DFT results

Mn2CoKO6 (space group P63/mcm, No. 193) by DFT (r2SCAN) -> volume of the unit cell 265.4 Å³, number of formula units Z 2, volume per atom 13.27 Å³
ErSi (space group Cmcm) by DFT (r2SCAN) -> volume of the unit cell (8 atoms) 166.6 Å³
ordered InSe0.5S0.5 (space group P2/m, No. 10) by rVV10 -> volume of the unit cell 233.8 Å³, number of atoms in the cell 8
Hf15WO32 (space group P1) by DFT (r2SCAN) -> volume of the unit cell (Z = 1) 551.5 Å³, volume per atom 11.49 Å³
AgHfLaN (space group Cmcm, No. 63) by SevenNet-l3i5 (machine-learned potential) -> volume of the unit cell 314.6 Å³, number of atoms in the cell 16
hexagonal MnYO3 (space group P63cm, No. 185) by r2SCANh -> volume of the unit cell 369.3 Å³, number of formula units Z 6, volume per atom 12.31 Å³
Mn2V3GaS8 (space group R-3m) by MACE-MPA-0 (machine-learned potential) (remark: not the ground state) -> volume of the unit cell (hexagonal axes, 42 atoms) 785.8 Å³
MgTi4GaN2 (space group P-6m2) by DFT (r2SCAN) -> volume of the unit cell 109.8 Å³, number of formula units Z 1
Zr5WC3 (space group P3m1) by r2SCAN+SOC -> volume of the unit cell (9 atoms) 147.4 Å³
HfPb5O8 (space group P21212, No. 18) by r2SCAN+rVV10 -> volume of the unit cell 498.1 Å³, number of formula units Z 2
ordered Sn0.75Ge0.25Se (space group P4/mmm, No. 123) by PET-OMAD-S (machine-learned potential) -> volume of the unit cell (8 atoms) 201.4 Å³
SnGeSi2O8 (space group P2/m, No. 10) by BLYP -> volume of the unit cell 117.8 Å³, number of formula units Z 1
WN (space group P63/mmc, No. 194) by DFT (PBEsol) -> volume of the unit cell 39.58 Å³, number of formula units Z 2, volume per atom 9.896 Å³
AgPt2 (space group I4/mmm, No. 139) by optB88-vdW -> volume of the unit cell (Z = 2) 97.71 Å³, volume per atom 16.29 Å³
Os2BC (space group P-6m2, No. 187) by DFT (PBEsol) -> volume of the unit cell (16 atoms) 162.3 Å³
2H delafossite InCuO2 by DFT (r2SCAN) -> volume of the unit cell 109.5 Å³, number of atoms in the cell 8
AgKTe (space group P63/mmc, No. 194) by r2SCAN+rVV10 -> volume of the unit cell 183.7 Å³, number of formula units Z 2, volume per atom 30.62 Å³
CdHg2K2Se4 (space group C2/m, No. 12) by r2SCAN+rVV10 -> volume of the unit cell 499.7 Å³, number of formula units Z 2
Cu5SrBaO8 (space group Pmmm, No. 47) by DFT (r2SCAN) -> volume of the unit cell (15 atoms) 223.4 Å³
CaWO4 (space group I41/a) by r2SCAN+D4 -> volume of the unit cell (24 atoms) 311.5 Å³
InW2C (space group P63/mmc, No. 194) by DFT (r2SCAN) -> volume of the unit cell 117.1 Å³, number of atoms in the cell 8
CoCuAl2 (space group Cmme) by DFT (PBEsol) -> volume of the unit cell (16 atoms) 193.9 Å³
HfTeS4 (space group C2/m, No. 12) by r2SCAN+D3(BJ)+SOC -> volume of the unit cell (Z = 2) 282.8 Å³
Ag2Se (space group Fm-3m, No. 225) by DFT-LDA -> volume of the unit cell 240.2 Å³, number of formula units Z 4, volume per atom 20.02 Å³